DFT results

lithium scandium fluoride (LiScF₄) in I4₁/a; r²SCAN; isochoric heat capacity (50 K) 12.6 J/(mol K); isochoric heat capacity (100 K) 45.0 J/(mol K); isochoric heat capacity (200 K) 97.2 J/(mol K); isochoric heat capacity (298 K) 120.6 J/(mol K); isochoric heat capacity (600 K) 141.6 J/(mol K); isochoric heat capacity (1000 K) 146.4 J/(mol K)